First-principles data

1. Ti₂CrAl in #123: r2SCAN formation enthalpy -0.22 eV atom⁻¹
2. InGa₆As₅Sb₂ in #44: HSE06 calculated lowest direct bandgap 0.529 eV